Calculations on an interstitial H atom in aluminum bismuth antimonide Al4BiSb3 (I-42m, tetragonal) with r2SCAN, against HSE06's band edges yield a defect's donor level, below the conduction-band bottom of 1.05 eV, a defect's acceptor level, above the valence-band top of 0.49 eV, a defect's deepest level, from the nearer band edge of 0.49 eV and a formation energy of interstitial H⁺ at the valence-band top of 1.24 eV.